MACE-MPA-0 (machine-learned potential) predicts that RbHI2 [I4/mcm, #140] (remark: without LO-TO splitting) has a highest zone-center phonon of 853 cm⁻¹.

r²SCAN+rVV10 predicts that a film of fcc Au(111) on antiperovskite Sr3BiN(100), lattice match 3 (remark: this method failed a lab check: work of separation) has a work of separation of 1.23 J/m².

DFT-r2SCAN predicts that Ca2CoPdN [P4/mmm, #123] has a wavelength (dip in reflectance) of 530 nm and a reflectance (dip in reflectance) of 44 %.

optB86b-vdW predicts that sodium on the lithium site (site 1 of 2) in Li2BeSiTe4 [I-4, #82] (site fraction 1/8) (remark: doubtful: it includes the strain energy of another functional's geometry) has a substitution energy of 0.49 eV.

DFT-r2SCAN gives Rh5Pt [Cmmm, #65] a formation energy of -0.02 eV per atom.

r²SCAN+rVV10 gives YCuNiS4 [P-1] (remark: the magnetic order is undecided) a magnetic moment of 0.00 μB per atom.

DFT-r2SCAN gives ScO2 (scandium dioxide) [C2/m, #12] a vibrational free energy (50 K) of 75 meV/atom, a vibrational free energy (100 K) of 74 meV/atom, a vibrational free energy (200 K) of 69 meV/atom, a vibrational free energy (298 K) of 57 meV/atom, a vibrational free energy (600 K) of -13 meV/atom and a vibrational free energy (1000 K) of -162 meV/atom.

DFT-r2SCAN gives Nb3Mn8Fe [P3m1] a nearest neighbours (Mn–Mn) of 2.38 Å, a nearest neighbours (Nb–Mn) of 2.82 Å and a nearest neighbours (Nb–Fe) of 2.83 Å.

r²SCAN with spin–orbit coupling predicts that electrons in Ca2RuH6 [Fm-3m] has a Seebeck coefficient at 300 K (doping 1e+18 per cm³) of -542 μV/K, a Seebeck coefficient at 300 K (doping 1e+19 per cm³) of -345 μV/K, a Seebeck coefficient at 300 K (doping 1e+20 per cm³) of -162 μV/K and a Seebeck coefficient at 300 K (doping 1e+21 per cm³) of -46 μV/K.

r²SCAN+rVV10 gives a film of cubic Mg3NF3(100) on orthorhombic LiC(011) a work of separation of 0.757 J/m², a shortest distance across of 1.89 Å and an interface dipole of -0.0147 eV.

DFT-r2SCAN gives La2Rh4Sn3Bi [P-4m2, #115] a colour CIELAB (L*) of 74, a colour CIELAB (a*) of -1, a colour CIELAB (b*) of 4 and a colour CIELAB (C*) of 4.

vdW-DF3-opt2 gives TeS2 (tellurium disulfide) [R-3m, #166] (biaxially strained by -2% in the (0001) plane) a lowest optical phonon at the zone centre (negative if imaginary) of 121.5 cm⁻¹.

DFT-r2SCAN predicts that Sc3Mg4Ag [P4/mmm, #123] has a resistivity times mean free path along worst axis of 21.3 ×10⁻¹⁶ Ω m².

DFT-HSE06 predicts that gallium on the germanium site (site 4 of 6) in ordered Sn0.2Ge0.6Si0.2 [Cm, #8] (site fraction 1/18) has a calculated widest gap near the Fermi level of 0.568 eV and a calculated gap between filled and empty levels of 0.000 eV.

MS1 gives Zr2PdSi2 [Immm, #71] (uniaxially strained by +3% along [010], zero transverse strain) a density of states within about 0.2 eV of the Fermi level of 0.579 states/eV per atom, an energy relative to the unstrained cell of 12.03 meV/atom and a uniaxial stress, positive in tension of 7.384 GPa.

r²SCAN+U+rVV10 predicts that VSbF2 [C2/m, #12] has a states at Fermi level with spin-orbit coupling of 0.23 per eV per atom.

DFT-r2SCAN predicts that Sr2MnRh4Sb3 [P-4m2, #115] has a quadrupole coupling size (Mn) of 20.6 MHz and a highest NQR line (Mn) of 6.18 MHz.

DFT-r2SCAN predicts that Sc4RhAl [F-43m, #216] has a permittivity at 633 nm (ε1) of 1.4 and a permittivity at 633 nm (ε2) of 20.

DFT-r2SCAN gives PrCuIn [P-62m] a rms displacement along one axis at 0 K (Pr) of 0.038 Å, a rms displacement along one axis at 0 K (Cu) of 0.050 Å and a rms displacement along one axis at 0 K (In) of 0.040 Å.

r²SCAN with HSE06 band edges predicts that the cadmium vacancy in CdSbS2Cl [Pnma, #62] (growth conditions giving the lowest defect formation energy) has a formation energy with Fermi level in mid gap of 0.48 eV.

DFT-r2SCAN predicts that FrF5 [C2/c, #15] has an electron mass (at 11° from the normal to the ab plane) of 0.40 m_e, an electron mass (along b) of 8.1 m_e and an electron mass (at 11° from a) of 37 m_e.

DFT-HSE06 gives SrCaZnGe [F-43m] a calculated least direct gap of 0.29 eV, a calculated band gap with spin-orbit coupling of 0.10 eV and a calculated least direct gap with spin-orbit coupling of 0.25 eV.

DFT-r2SCAN gives LaOS [Cmce] (at 600 K) a lattice thermal conductivity of 3.0 W/(m K), an isotopically pure lattice thermal conductivity of 3.0 W/(m K), a lattice thermal conductivity in 100 nm grains of 2.3 W/(m K), a lattice thermal diffusivity of 1.5 mm²/s, an isochoric heat capacity of 2.05 MJ/(m³ K) and a heat capacity weighted anharmonic linewidth percent of frequency of 4.7.

PET-MAD-S 1.6 (machine-learned potential) predicts that Zr3Au2In [P4/mmm, #123] (+2% axial strain in the [001] direction) has a volume of 20.4 Å³ per atom.

DFT-r2SCAN predicts that Zn2WO4 [C2/c, #15] has a formation energy of -1.76 eV per atom.

DFT-r2SCAN predicts that Ta2Si3As [P4/nmm, #129] has a shear modulus of 117 GPa and a Young's modulus of 287 GPa.

DFT-r2SCAN predicts that LiAcMgSe3 [P21/m] has a mean Bader charge (Li) of 0.87 e, a mean Bader charge (Mg) of 1.68 e, a mean Bader charge (Ac) of 2.02 e and a mean Bader charge (Se) of -1.52 e.

r²SCAN+SOC predicts that Y3Zn4Al2 [C2/m] (remark: doubtful: it includes the strain energy of another functional's geometry) has a formation energy of -0.50 eV per atom.

DFT-r2SCAN gives ZrNiRuAl [F-43m, #216] a colour CIELAB (L*) of 72, a colour CIELAB (a*) of 1, a colour CIELAB (b*) of -4 and a colour CIELAB (C*) of 4.

DFT-r2SCAN gives a (110)-oriented marcasite-type ruthenium diantimonide surface (Sb-terminated, with Sb and 2 Ru beneath, from the bulk band edges) a surface ionization energy of 4.61 eV.

DFT-HSE06 predicts that Li3YAs2 [P-3m1, #164] has an elastic constant C13 of 21.51 GPa, an elastic constant C33 of 126.4 GPa, an elastic constant C44 of 49.92 GPa, a Poisson's ratio (Hill average) of 0.171, a longitudinal speed of sound in a polycrystal of 5.494 km/s and a transverse speed of sound in a polycrystal of 3.460 km/s.

DFT-r2SCAN predicts that Hf3Ni2CuAl3 [P-62m, #189] has a nearest neighbours (Cu–Al) of 2.46 Å, a nearest neighbours (Ni–Al) of 2.58 Å and a nearest neighbours (Hf–Ni) of 2.71 Å.